DFT results

compound, symmetry, case, theory, conductivity effective mass of holes from the HSE06 band structure [mₑ]
Sb2 Si1 Zn1, I-42d, carriers: holes, "a thermal average over PBEsol's bands (fitted to HSE06's, with spin-orbit coupling)", 0.308